HSE gives RbK3Na2Sb2 in P3m1 a lowest optical phonon at the zone centre (negative if imaginary) of 39.75 cm⁻¹. N12 gives Ca6InGaO2 in Fm-3m a lowest optical phonon at the zone centre (negative if imaginary) of 55.75 cm⁻¹. r²SCAN gives orthorhombic W2SiC in Imm2, No. 44 a lowest optical phonon at the zone centre (negative if imaginary) of 149.4 cm⁻¹. GGA-PBEsol gives NaSeO4 in P-1 a lowest optical phonon at the zone centre (negative if imaginary) of 75.41 cm⁻¹, a mean electronic relative permittivity of 2.692 and a long-wavelength refractive index (mean over directions) of 1.641.